DFT results

Crystal; Symmetry; Case; Method; Remark; Result
CaAg8Zn4; I4/mmm; -; r²SCAN; -; "nearest-neighbour spacing d(Zn–Zn) 2.60 Å; distance between the nearest silver and zinc atoms 2.69 Å; nearest-neighbour spacing d(Ag–Ag) 2.82 Å; distance between the nearest calcium and silver atoms 3.25 Å"
Rb2Be(SO4)2·2H2O; P21/c; -; r²SCAN; -; "second-order elastic constant C11 51.2 GPa; second-order elastic constant C12 24.3 GPa; second-order elastic constant C13 12.1 GPa; second-order elastic constant C22 52.1 GPa; second-order elastic constant C23 12.6 GPa; second-order elastic constant C33 54.7 GPa"
Sr₂CeThP₄; P2/m, #10; -; r²SCAN+rVV10; -; "electron occupation of the 5d subshell per cerium atom 2.3; electron occupation of the 4f subshell per cerium atom 1.0; occupied Ce 4f band centre relative to the VBM -0.53 eV; electron occupation of the 6d subshell per thorium atom 2.5; electron occupation of the 5f subshell per thorium atom 0.5; occupied Th 5f band centre relative to the VBM -0.79 eV"
BaCa5Te6; C2/m; Ba vacancy, in the growth that favours it most; r²SCAN+rVV10 with HSE06 band edges; -; defect formation energy at mid-gap 0.60 eV
HfZr3; Pmm2; -; r²SCAN; -; average volume per atom 23.2 Å³ per atom
SrZn₂; -; (10-11) slab, ~14 Å thick, outermost Sr replaced by Eu; HISS; -; "density of states N(E) averaged over approximately E_F ± 0.2 eV 0.569 states/eV per atom; spin polarization near E_F 1.53 %; highest spin magnetic moment among all atomic sites 7.081 μ_B"
YAu4ZnAl2; R-3m; -; r²SCAN; metallic, and in good metals electrons carry most of the heat; "Pugh ratio (K/G) 3.29; longitudinal sound velocity 3.72 km/s; transverse sound velocity 1.73 km/s; mean acoustic wave velocity 1.95 km/s; Debye temperature θ_D 221 K; minimum phonon thermal conductivity 0.58 W/mK"
BaAgSF; P4/nmm, #129; Ba-site La, growth conditions most conducive to defect formation; r²SCAN with HSE06 band edges; further charges may be stable; "formation energy at the VBM for charge state +1 -0.88 eV; formation energy at the VBM for charge state -1 4.31 eV"